DFT results

Task: estimate the r2SCAN result for rhombohedral NaInO2 (space group R-3m, No. 166).
Answer: dimensionless Fröhlich parameter α (electrons) 1.41, large-polaron binding energy Ep (electrons) 93.5 meV, electron large-polaron effective mass 0.391 mₑ, Fröhlich polaron coupling constant αh of valence-band holes 4.84, large hole polaron binding energy 338.2 meV and Fröhlich polaron mass for holes 16.214 mₑ